{"formula": "ZrTa2C3", "sg": "Immm, orthorhombic", "xc": "r2SCAN+rVV10", "magnetic moment [μB per formula unit]": 0.00}
{"formula": "Ca3CePd4", "sg": "P4/mmm, tetragonal", "xc": "SOGGA11", "magnetic moment [μB per formula unit]": 0.24}